Computed values

r²SCAN run on La2Ce3AcN6 [C2/m] finished: Fermi-level DOS projected onto La 5d orbitals (per eV per La atom) = 0.40, Fermi-level DOS projected onto La 4f orbitals (per eV per La atom) = 0.038, Fermi-level DOS projected onto Ce 5d orbitals (per eV per Ce atom) = 0.18, Fermi-level DOS projected onto Ce 4f orbitals (per eV per Ce atom) = 1.67, Fermi-level DOS projected onto Ac 6d orbitals (per eV per Ac atom) = 0.40, Fermi-level DOS projected onto Ac 5f orbitals (per eV per Ac atom) = 0.043
PBEsol run on CsRb3OBr2 [Immm] (remark: doubtful: the gap is so narrow that the bands may be inverted) finished: hole effective mass (harmonic mean over directions) = 0.805 m₀
HSE06 run on InGa2O3N [C2/m] finished: calculated min. direct gap = 3.08 eV, bandgap calculated with spin–orbit coupling (SOC) = 2.78 eV, mass per unit volume = 6.49 g/cm³, decomposition energy (negative if stable) = 30 meV/atom
r2SCAN+rVV10 run on rhombohedral PtIn2Te5 [R-3m] finished: formation energy = -0.38 eV/atom